Simulation summary

PBEsol+DMFT run on trigonal Ni2CuIn2 [P3m1] finished: electronic specific heat coefficient = 7.960 mJ/(mol K²)